Hf$_2$Mn$_4$Ga$_3$C$_3$ in C2/c by r2SCAN → Fermi-level DOS projected onto Hf 5d orbitals (per eV per Hf atom) 0.47, Fermi-level DOS projected onto Mn 3d orbitals (per eV per Mn atom) 0.61, Fermi-level DOS projected onto Ga 4s orbitals (per eV per Ga atom) 0.021, Fermi-level DOS projected onto Ga 4p orbitals (per eV per Ga atom) 0.15, Fermi-level DOS projected onto C 2p orbitals (per eV per C atom) 0.10
BaMgPt2Sn in I-4m2 by r2SCAN → Fermi-level DOS projected onto Ba 5d orbitals (per eV per Ba atom) 0.47, Fermi-level DOS projected onto Pt 5d orbitals (per eV per Pt atom) 0.30, Fermi-level DOS projected onto Sn 5s orbitals (per eV per Sn atom) 0.063, Fermi-level DOS projected onto Sn 5p orbitals (per eV per Sn atom) 0.73
Pt3BiSbSe2 in C2/m by r2SCAN → Fermi-level DOS projected onto Pt 5d orbitals (per eV per Pt atom) 0.22, Fermi-level DOS projected onto Bi 6s orbitals (per eV per Bi atom) 0.011, Fermi-level DOS projected onto Bi 6p orbitals (per eV per Bi atom) 0.37, Fermi-level DOS projected onto Sb 5s orbitals (per eV per Sb atom) 0.048, Fermi-level DOS projected onto Sb 5p orbitals (per eV per Sb atom) 0.34, Fermi-level DOS projected onto Se 4p orbitals (per eV per Se atom) 0.16
V$_{15}$MoFe$_4$ in P4/mmm by r2SCAN → Fermi-level DOS projected onto V 3d orbitals (per eV per V atom) 0.87, Fermi-level DOS projected onto Mo 4d orbitals (per eV per Mo atom) 0.45, Fermi-level DOS projected onto Fe 3d orbitals (per eV per Fe atom) 0.48
spinel Ni$_3$O$_4$ by r²SCAN+U → Fermi-level DOS projected onto Ni 3d orbitals (per eV per Ni atom) 0.31, Fermi-level DOS projected onto O 2p orbitals (per eV per O atom) 0.44
Ta$_2$S$_8$At in I422 by r²SCAN+rVV10 → Fermi-level DOS projected onto Ta 5d orbitals (per eV per Ta atom) 0.15, Fermi-level DOS projected onto S 3p orbitals (per eV per S atom) 0.029, Fermi-level DOS projected onto At 6p orbitals (per eV per At atom) 0.72
VRhPd$_2$ in Pmmn by r2SCAN → Fermi-level DOS projected onto V 3d orbitals (per eV per V atom) 0.78, Fermi-level DOS projected onto Rh 4d orbitals (per eV per Rh atom) 0.63, Fermi-level DOS projected onto Pd 4d orbitals (per eV per Pd atom) 0.29
LaNi$_4$As$_2$ in R$\bar{3}$m by r2SCAN → Fermi-level DOS projected onto La 5d orbitals (per eV per La atom) 0.48, Fermi-level DOS projected onto La 4f orbitals (per eV per La atom) 0.051, Fermi-level DOS projected onto Ni 3d orbitals (per eV per Ni atom) 0.70, Fermi-level DOS projected onto As 4s orbitals (per eV per As atom) 0.024, Fermi-level DOS projected onto As 4p orbitals (per eV per As atom) 0.24
Nb$_3$AlC$_2$ in P6$_3$/mmc by r2SCAN → Fermi-level DOS projected onto Nb 4d orbitals (per eV per Nb atom) 0.35, Fermi-level DOS projected onto Al 3p orbitals (per eV per Al atom) 0.047, Fermi-level DOS projected onto C 2p orbitals (per eV per C atom) 0.14
Mg2SbS in R-3m by r2SCAN → Fermi-level DOS projected onto Sb 5s orbitals (per eV per Sb atom) 0.013, Fermi-level DOS projected onto Sb 5p orbitals (per eV per Sb atom) 0.84, Fermi-level DOS projected onto S 3p orbitals (per eV per S atom) 0.010
Ca$_3$MgZn$_8$ in R3m by r2SCAN → Fermi-level DOS projected onto Ca 3d orbitals (per eV per Ca atom) 0.62, Fermi-level DOS projected onto Zn 3d orbitals (per eV per Zn atom) 0.008
Ca3La2Pd4 in P21/c by r2SCAN → Fermi-level DOS projected onto Ca 3d orbitals (per eV per Ca atom) 0.26, Fermi-level DOS projected onto La 5d orbitals (per eV per La atom) 0.79, Fermi-level DOS projected onto La 4f orbitals (per eV per La atom) 0.065, Fermi-level DOS projected onto Pd 4d orbitals (per eV per Pd atom) 0.079